Computed values

r2SCAN+U run on monoclinic Bi2CoO5 (space group C2/c) finished: net magnetization = 0.00 μB/atom
DFT (r2SCAN) run on orthorhombic Fe2GePd6 (space group Fmmm) finished: net magnetization = 0.87 μB/atom
DFT (r2SCAN) run on tetragonal BaLa5Zn4 (space group P4/mmm) finished: net magnetization = 0.21 μB/atom
DFT (r2SCAN) run on Eu2RuRh4B4 (space group Fmmm) finished: net magnetization = 1.19 μB/atom
hybrid DFT (HSE06) run on tetragonal Cd2O4Zr (space group P4322) finished: net magnetization = 0.00 μB/atom
r2SCAN+U run on monoclinic PuH2CP2O6 (space group C2/m) finished: net magnetization = 0.33 μB/atom
DFT (r2SCAN) run on tetragonal CrGaMn (space group I4mm) finished: net magnetization = 0.00 μB/atom
DFT (r2SCAN) run on Tb5Ge3C (space group P63/mcm) (remark: 4f moments left out) finished: net magnetization = 0.00 μB/atom
DFT (r2SCAN) run on cubic Ba3Nb4O12 (space group Im-3m) finished: net magnetization = 0.00 μB/atom
DFT (r2SCAN) run on tetragonal Al4Fe5Si (space group P4/mmm) finished: net magnetization = 0.27 μB/atom
DFT (r2SCAN) run on orthorhombic Co2RhSc6 (space group Immm) finished: net magnetization = 0.00 μB/atom
DFT (r2SCAN) run on monoclinic Ba2S3 (space group P21/c) finished: net magnetization = 0.00 μB/atom
DFT (r2SCAN) run on trigonal AuCdGe11O42Tb11 (space group P-3m1) (remark: 4f moments left out) finished: net magnetization = 0.00 μB/atom
DFT (r2SCAN) run on MgNi3B (space group Pm-3m) finished: net magnetization = 0.11 μB/atom
r2SCANh run on tetragonal Ag2GeMgSe4 (space group I-4) finished: net magnetization = 0.00 μB/atom
DFT (r2SCAN) run on tetragonal CoGaRh2 (space group P4/mmm) finished: net magnetization = 0.78 μB/atom
r2SCAN+U run on Ru2VO4F2 (space group C2/m) finished: net magnetization = 0.00 μB/atom
DFT (r2SCAN) run on trigonal Ir2O6Sr (space group P-31m), +1.8% shear deformation between [11-20] and [1-100] finished: net magnetization = 0.23 μB/atom
r2SCAN+rVV10 run on orthorhombic BeN2Sn (space group Pna21) finished: net magnetization = 0.00 μB/atom
DFT (r2SCAN) run on Zr5N4 (space group I4/m) finished: net magnetization = 0.00 μB/atom
r2SCAN+rVV10 run on orthorhombic Cl2CuI2Rb2 (space group Cmce) finished: net magnetization = 0.00 μB/atom
DFT (r2SCAN) run on tetragonal Co4Fe3GaNi8 (space group I4/mmm) finished: net magnetization = 1.26 μB/atom
DFT (r2SCAN) run on NiRh4Pt4 (space group I4/mmm) finished: net magnetization = 0.56 μB/atom
r2SCAN+rVV10 run on monoclinic Np2Rb3S6Th (space group C2/m) finished: net magnetization = 0.00 μB/atom